DFT results

formula, space group, theory, result
Rh2CoS4, "C2/m, monoclinic", r2SCAN+rVV10, unit cell volume 629.2 Å³; number of formula units Z 6
Zr2SiOS2, "P4/nmm, tetragonal", GGA-PBE, unit cell volume (12 atoms) 186.5 Å³
HfTa3In8, I4/mmm, r2SCAN+SOC, unit cell volume 523.6 Å³; number of atoms in the cell 24
NaKTeO3, "P-3, trigonal", r2SCAN meta-GGA, unit cell volume 206.2 Å³; number of formula units Z 2; volume per atom 17.18 Å³
MgPtAu6, I4/mmm, GGA-PBEsol, unit cell volume (16 atoms) 265.9 Å³; volume per atom 16.62 Å³
HgCd3Sb4As2P2, "Cm, monoclinic", MACE-MPA-0 (machine-learned potential), unit cell volume 642.5 Å³; number of formula units Z 2; volume per atom 26.77 Å³
ScYSi2O7, "C2, monoclinic", GGA-PBEsol, unit cell volume 266.8 Å³; number of formula units Z 2
AlGaNi2, "P4/mmm, tetragonal", r2SCAN meta-GGA, unit cell volume 47.21 Å³; number of formula units Z 1
MnPd3Ge2, P-62m, r2SCAN meta-GGA, unit cell volume (Z = 3) 274.1 Å³
Sn2Ni3Ag2, "R-3m, rhombohedral", vdW-DF3-opt2, "unit cell volume (hexagonal axes, 21 atoms) 329.8 Å³"
tetragonal GeP, "I4mm, tetragonal", DFT-LDA, unit cell volume 68.74 Å³; number of formula units Z 2
Sc4CSeS2, "Fmmm, orthorhombic", GGA-PBEsol, unit cell volume 533.3 Å³; number of atoms in the cell 32; volume per atom 16.67 Å³
La2S2Te, "P-3m1, trigonal", GGA-PBE, unit cell volume (5 atoms) 152.3 Å³; volume per atom 30.45 Å³
Pd3Te, "Fm-3m, cubic", PW91, unit cell volume (Z = 4) 276.1 Å³; volume per atom 17.26 Å³
YPdSi2, Cmcm, r2SCAN+rVV10, unit cell volume 283.0 Å³; number of formula units Z 4; volume per atom 17.69 Å³
CaSnC2O6, "P21/c, monoclinic", r2SCAN meta-GGA, unit cell volume 505.6 Å³; number of atoms in the cell 40; volume per atom 12.64 Å³
Ga3PAsSb, "Imm2, orthorhombic", r2SCAN+rVV10, unit cell volume (Z = 2) 282.1 Å³
ReBe2, P63/mmc, r2SCAN meta-GGA, unit cell volume (Z = 4) 116.9 Å³
Sc2TeS2, Cc, PET-OMAD-S (machine-learned potential), unit cell volume (20 atoms) 450.6 Å³
GeSbTe3, "R3m, rhombohedral", r2SCAN+rVV10, unit cell volume (hexagonal axes) 452.4 Å³; number of formula units Z 3
Mo15Sn2Se19, R-3c, GGA-PBEsol, "unit cell volume (hexagonal axes, 216 atoms) 4592 Å³"
MgAuZn, Pm, PET-MAD-S 1.6 (machine-learned potential), unit cell volume 99.56 Å³; number of atoms in the cell 6
Ca3AsSb, "Pm-3m, cubic", WC, unit cell volume 159.2 Å³; number of atoms in the cell 5
ferroelectric NbLiO3, "R3c, rhombohedral", GGA-PBEsol, "unit cell volume (hexagonal axes, 30 atoms) 314.9 Å³"
In3Rb2, "I4/mmm, tetragonal", r2SCAN+rVV10, unit cell volume 741.4 Å³; number of atoms in the cell 20; volume per atom 37.07 Å³
TiCl2, "P-3m1, trigonal", DFT-LDA, unit cell volume 53.50 Å³; number of formula units Z 1; volume per atom 17.83 Å³
Fe4Zr3HfGe2Si2, "Pmm2, orthorhombic", r2SCAN meta-GGA, unit cell volume 190.7 Å³; number of atoms in the cell 12
HgCd3S3Se, "Pm, monoclinic", GGA-PBEsol, unit cell volume 206.5 Å³; number of atoms in the cell 8
Ag2La2O5, "C2/m, monoclinic", HSE06 hybrid DFT, unit cell volume (18 atoms) 273.5 Å³
Te2P2Se, "R-3m, rhombohedral", r2SCAN+D3(BJ), unit cell volume (hexagonal axes) 362.2 Å³; number of formula units Z 3
CoTa3, "P4/mmm, tetragonal", EAM (force field), unit cell volume (4 atoms) 64.77 Å³; volume per atom 16.19 Å³
elpasolite Cs2KAlF6, Fm-3m, r2SCAN meta-GGA, unit cell volume (40 atoms) 695.7 Å³